First-principles data

* trigonal Mo3TiV2C6 [P3m1]: HSE06 cell volume V (Z = 1) 115.2 Å³
* rhombohedral MoCu5 [R-3c]: LDA unit cell volume (hexagonal axes, Z = 6) 425.6 Å³, volume per atom 11.82 Å³